Calculated properties

Task: estimate the r2SCAN+rVV10 result for amorphous Zr69Si31 oxide (remark: a learned potential made the glass).
Answer: density 4.539 g/cm³, Young's modulus 109.538 GPa, mean coordination of the cations 5.665, mean bond length 2.020 Å and formation energy -3.417 eV/atom

Task: estimate the r2SCAN+rVV10 result for amorphous Hf67Si26Zr7 oxide (remark: a learned potential made the glass).
Answer: density 7.196 g/cm³, Young's modulus 115.523 GPa, mean coordination of the cations 5.725, mean bond length 2.019 Å and formation energy -3.491 eV/atom

Q: What does DFT-r2SCAN give for MgCd2P2 (P-3m1)?
A: The density is 5.01 g/cm³, the energy above competing phases is 59 meV/atom and the cohesive energy is 2.44 eV/atom.

Task: estimate the DFT-r2SCAN result for ordered Hf$_{0.75}$Zr$_{0.25}$O$_{2}$ (No. 121).
Answer: density 9.37 g/cm³, energy above competing phases 43 meV/atom and cohesive energy 7.70 eV/atom

Q: What does DFT-r2SCAN give for NbMoSi2C4 (P3m1) (P3m1 order with 30% unlike pairs)?
A: The density is 5.105 g/cm³, the mean distance to the nearest neighbour is 1.939 Å, the lattice constant a is 3.157 Å and the lattice constant c is 22.10 Å.

Task: estimate the DFT-r2SCAN result for amorphous Cu$_{56}$Ca$_{32}$B$_{12}$ (at.%) (remark: a learned potential made the glass).
Answer: density 4.507 g/cm³ and formation energy 0.003 eV/atom

Task: estimate the DFT-r2SCAN result for C1 Nb3 (No. 12).
Answer: density 7.97 g/cm³, energy above competing phases 40 meV/atom, cohesive energy 7.13 eV/atom and states at Fermi level 0.53 per eV per atom

Q: What does r2SCAN+rVV10 give for MgAgAs (Pnma)?
A: The density is 6.11 g/cm³, the energy above competing phases is 95 meV/atom, the cohesive energy is 3.03 eV/atom and the states at Fermi level is 0.01 per eV per atom.

Task: estimate the DFT-r2SCAN result for Ir1 Mg2 O4 (No. 12).
Answer: density 7.25 g/cm³, energy above competing phases 47 meV/atom, cohesive energy 5.19 eV/atom and states at Fermi level 0.22 per eV per atom

Task: estimate the DFT-PBEsol result for ordered GaAs$_{0.4}$Sb$_{0.6}$ (No. 166).
Answer: density 6.726 g/cm³, mean distance to the nearest neighbour 2.719 Å, lattice constant a 3.856 Å, lattice constant c 49.67 Å and mean distance from the Ga site to its 6 nearest neighbours 2.779 Å

Q: What does DFT-r2SCAN give for magnesium metaniobate (No. 19) (NM calculation)?
A: The density is 5.08 g/cm³ and the cohesive energy is 6.47 eV/atom.
When MgNb2O6 (magnocolumbite, Pbcn) is measured, the density is 4.99 g/cm³.

Task: estimate the r2SCAN+rVV10 result for amorphous Sb41Ge25Te34 (remark: a learned potential made the glass).
Answer: density 5.868 g/cm³, Young's modulus 29.732 GPa, mean coordination 3.033, mean bond length 2.783 Å and formation energy 0.087 eV/atom

Task: estimate the r2SCAN+rVV10 result for Ba1 In1 Pt1 (No. 62).
Answer: density 9.48 g/cm³, energy above competing phases 2 meV/atom, cohesive energy 4.47 eV/atom and states at Fermi level 0.62 per eV per atom

Task: estimate the DFT-r2SCAN result for Ni4 V1 Zr1 (No. 216).
Answer: density 8.12 g/cm³, energy above competing phases 58 meV/atom, cohesive energy 5.13 eV/atom and states at Fermi level 0.61 per eV per atom

Q: What does DFT-r2SCAN give for amorphous Fe$_{68}$W$_{12}$Hf$_{11}$P$_{9}$ (at.%) (remark: a learned potential made the glass)?
A: The density is 10.271 g/cm³, the mean coordination is 12.54, the mean bond length is 2.676 Å and the formation energy is 0.017 eV/atom.

Task: estimate the DFT-r2SCAN result for Ca1 F6 Nb1 (No. 2).
Answer: density 2.72 g/cm³

Q: What does DFT-r2SCAN give for Al28C21P (R3) (no spin)?
A: The density is 3.02 g/cm³, the cohesive energy is 5.34 eV/atom and the states at Fermi level is 0.175 per eV per atom.

Q: What does r2SCAN+rVV10 give for Ac2 Ag1 As2 Li1 Te1 (No. 160)?
A: The density is 7.02 g/cm³ and the cohesive energy is 4.32 eV/atom.

Task: estimate the r2SCAN+rVV10 result for In1 O1 Sr3 (No. 194).
Answer: density 4.56 g/cm³

Q: What does DFT-r2SCAN give for In8 O8 Sn1 (No. 225)?
A: The density is 6.44 g/cm³, the energy above competing phases is 174 meV/atom, the cohesive energy is 3.92 eV/atom and the states at Fermi level is 0.39 per eV per atom.

Q: What does r2SCAN+rVV10 give for B31 Cr1 N32 (No. 44)?
A: The density is 2.41 g/cm³ and the cohesive energy is 6.81 eV/atom.

Task: estimate the DFT-r2SCAN result for Cu3 Li2 Zn1 (No. 166).
Answer: density 5.43 g/cm³, energy above competing phases -13 meV/atom, cohesive energy 2.82 eV/atom and states at Fermi level 0.29 per eV per atom

Task: estimate the r2SCAN+rVV10 result for Bi1 Si1 Te3 (No. 148).
Answer: density 6.12 g/cm³, energy above competing phases -39 meV/atom and cohesive energy 3.20 eV/atom

Q: What does DFT-r2SCAN give for ordered Cd$_{0.5}$Mg$_{0.5}$S (No. 31)?
A: The density is 3.478 g/cm³, the mean distance to the nearest neighbour is 2.471 Å, the lattice constant a is 4.080 Å, the lattice constant b is 8.154 Å, the lattice constant c is 5.765 Å and the mean distance from the Mg site to its 4 nearest neighbours is 2.454 Å.